According to DFT-r2SCAN, a self-trapped hole (STH) in orthorhombic CaGaO(BO$_3$) (space group Ccc2, No. 37) has a trapping energy of 1.03 eV, a trap level above the valence band edge of 2.38 eV, a lattice distortion energy of 1.35 eV and an activation energy for hopping of 0.20 eV.
At the r²SCAN+rVV10 level, a self-trapped hole (STH) in tetragonal CdZnSe$_2$ (space group P$\bar{4}$m2, No. 115) (remark: no self-trapped carrier was found) shows a trapping energy of 0.00 eV.
According to r²SCAN+rVV10, a small electron polaron in triclinic C$_{14}$H$_{11}$LiO$_4$ (space group P$\bar{1}$, No. 2) has a trapping energy of 0.46 eV, a level position below the CBM of 1.28 eV and a lattice distortion energy of 0.82 eV.
According to DFT-r2SCAN, a self-trapped electron in TmMoO4F (space group C2/m) has a trapping energy of 0.98 eV, a level position below the CBM of 2.35 eV, a lattice distortion energy of 1.37 eV and an activation energy for hopping of 0.55 eV.